Calculated properties

Formula	Space group	Functional	Remark	Result
Cd3SSeTe	P3m1	PBEsol	-	volume of the unit cell 172.1 Å³; number of formula units Z 1
monoclinic ordered MgSn0.5Si0.5N2	#6	MACE-MPA-0 (machine-learned potential)	-	volume of the conventional unit cell 101.6 Å³; number of atoms in the cell 8
monoclinic FeNi2Se4	#12	r2SCAN	doubtful	cell volume V 249.8 Å³; number of atoms in the cell 14; volume per atom 17.84 Å³
cubic Li2CdPb	#225	r2SCAN	-	conventional cell volume (Z = 4) 315.1 Å³; volume per atom 19.69 Å³
tetragonal CaPtGeSi2	#107	PBEsol	-	unit-cell volume (Z = 2) 181.2 Å³
tetragonal Ba3Y2O5	#139	r2SCAN+rVV10	-	volume of the conventional unit cell (20 atoms) 456.2 Å³; volume per atom 22.81 Å³
hexagonal TaTe2	#194	PBE+D3(BJ)	-	cell volume (Z = 2) 153.5 Å³
SbPS4	P-1	r2SCAN+rVV10	-	volume of the conventional unit cell 1846 Å³; number of formula units Z 12